LiZnFeF$_{6}$ in P321, #150
functional: r2SCAN+U
maximum local spin magnetic moment μ$_{spin}$ within a sphere: 4.09 μ_B

Fr$_{2}$EuInI$_{6}$ in Fm$\bar{3}$m, #225
functional: r2SCAN+rVV10
maximum local spin magnetic moment μ$_{spin}$ within a sphere: 6.75 μ_B

Rb$_{3}$CuF$_{6}$ in I4/m, #87
functional: r2SCAN
maximum local spin magnetic moment μ$_{spin}$ within a sphere: 1.22 μ_B

YFe$_{2}$Co$_{2}$B in Cmm2, #35
functional: r2SCAN
maximum local spin magnetic moment μ$_{spin}$ within a sphere: 2.89 μ_B
observed: YFe2Co2B (P6/mmm): ordered moment 2 μB (for Fe, 300 K, 2c site, neutron diffraction)

SrV(BO$_{3}$)$_{2}$ in P$\bar{1}$, #2
functional: r2SCAN+U
maximum local spin magnetic moment μ$_{spin}$ within a sphere: 0.81 μ_B

KCeO$_{2}$ in R$\bar{3}$m, #166
functional: r2SCAN+U
maximum local spin magnetic moment μ$_{spin}$ within a sphere: 0.93 μ_B

HfMnAs in Pnma
functional: r2SCAN
maximum local spin magnetic moment μ$_{spin}$ within a sphere: 2.92 μ_B
mean spin splitting ⟨ΔE$_{s}$⟩ of the filled bands (topmost 1 eV): 0.078 eV
mean spin splitting ⟨ΔE$_{s}$⟩ of the empty bands (lowest 1 eV): 0.099 eV
max. current spin polarization P$_{max}$: 30 %
total energy of the lowest non-AM ordering minus that of the lowest AM ordering: 15 meV per magnetic atom

MnH2Se2O8 in #14
functional: r2SCAN+U
maximum local spin magnetic moment μ$_{spin}$ within a sphere: 4.24 μ_B
total energy of the lowest non-AM ordering minus that of the lowest AM ordering: -4.5 meV per magnetic atom